First-principles data

H14SiC4N2F6 [P-1, no. 2] | r²SCAN+rVV10 | mean atoms-in-molecules (AIM) charge on N: -1.12 e | mean atoms-in-molecules (AIM) charge on H: 0.24 e | mean atoms-in-molecules (AIM) charge on Si: 3.41 e | mean atoms-in-molecules (AIM) charge on C: 0.16 e | mean atoms-in-molecules (AIM) charge on F: -0.87 e
BaCuAs [I4_1md, no. 109] | r²SCAN+rVV10 | mean atoms-in-molecules (AIM) charge on Ba: 1.28 e | mean atoms-in-molecules (AIM) charge on Cu: -0.07 e | mean atoms-in-molecules (AIM) charge on As: -1.21 e